| compound | symmetry | method | calculated minimum direct energy gap [eV] |
|---|---|---|---|
| SnMnZn2O6 | P-1, triclinic | r2SCAN+U+rVV10 | 1.50 |